[PET-OMat-S (machine-learned potential)] CdSnAsSb (space group R3m): lowest optical phonon frequency at Γ (imaginary shown as negative) = 33.70 cm^-1
[DFT (r2SCAN)] orthorhombic FePd (space group Pmma): first-neighbor distance r(Fe–Pd) = 2.66 Å
[DFT (r2SCAN)] SrCuIn (space group C2/m): unscreened free-carrier plasma energy ħω_p = 3.79 eV, minimum Drude plasma frequency over polarization directions = 2.75 eV, first (lowest) plasmon energy = 10.61 eV, LSPR quality factor −ε′/ε″ (λ = 633 nm) = 0.52, opaque-surface solar absorptance α_sol = 37 %, daylight transmission at 10 nm thickness = 35 %
[DFT (r2SCAN)] orthorhombic La2Cu2Ga (space group Immm): bulk modulus K = 64 GPa
[MACE-MPA-0 (machine-learned potential)] cubic Pd2In (space group Fd-3m): lowest optical phonon frequency at Γ (imaginary shown as negative) = -84.00 cm^-1
[DFT (r2SCAN)] orthorhombic WPt6Cu5 (space group Cmmm): C_abs/V of a small sphere in water (400–700 nm) = 11 μm²/μm³, C_abs/V of a small sphere in water (700–1350 nm) = 3.3 μm²/μm³
[r²SCAN+rVV10 with HSE06 band edges] cubic Li3TlTiS4 (space group P-43m), Pb_Tl (remark: further charges may be stable): zero-phonon line for hole capture in charge state 0 = 2.66 eV, Franck–Condon shift for hole capture at charge 0 = 0.71 eV, mean phonon energy E_ph for capture of a hole by the 0 charge state = 23 meV, classical activation barrier to radiationless hole capture at a centre of charge 0 = 1.36 eV, PL peak position for radiative hole capture by the 0 charge state = 1.96 eV, luminescence band width at 300 K for capture of a hole by the defect with charge 0 = 0.46 eV
[r²SCAN+rVV10 shifted to the HSE06 gap] hexagonal NbS2 (space group P-6m2): refractive index n (λ → ∞) = 4.20, optical dielectric constant = 17.7, index of refraction at 589 nm = 2.60, static electronic birefringence = 1.813, refractive-index anisotropy at 589 nm = 1.357, energy at which direct absorption first reaches 1 per micrometre = 0.74 eV
[DFT (r2SCAN)] orthorhombic Rb2Li14Pb3O14 (space group Immm), at 300 K: median mean free path Λ of thermal energy carriers = 38 nm, median group velocity v_g of the heat carriers = 2.6 km s⁻¹, median heat-carrier lifetime = 11 ps
[WC] hexagonal In2CN2O2 (space group P6_3/mmc): volume = 12.4 Å3/atom
[HSE03] cubic PtIn2 (space group Fm-3m), Ga_In, 1 in 16: electronic DOS in a window of about ±0.4 eV centered on the Fermi energy = 0.377 states/eV per atom
[DFT (r2SCAN)] trigonal MoNiP8 (space group P-31c): average Mo Bader charge = 0.98 e, average Ni Bader charge = 0.22 e, average P Bader charge = -0.15 e